Simulation summary

Compound  Space group  Method  Result
monoclinic Fe2 Ni8 Sn1  C2/m, monoclinic  r2SCAN  volume of the unit cell 254.5 Å³; number of atoms in the cell 22
cubic Ba2 Ge1 O6 Zr1  Fm-3m, cubic  HSE06  cell volume V (40 atoms) 524.6 Å³
K2GeAs2  Ibam  PBE  conventional cell volume (Z = 4) 638.5 Å³; volume per atom 31.93 Å³
orthorhombic Al1 As2 Cu1 Na2  Ibam, orthorhombic  r2SCAN  cell volume 466.8 Å³; number of formula units Z 4